First-principles data

Crystal, Space group, Method, States at the Fermi level [per eV per atom]
BaSbSn, "P4/nmm, tetragonal", r2SCAN+rVV10, 0.43
Ru3Si2Th, "P6/mmm, hexagonal", r2SCAN, 0.52
Pd2Te4V, "C2/m, monoclinic", r2SCAN, 0.55
C2PTa3, "P63/mmc, hexagonal", r2SCAN, 0.35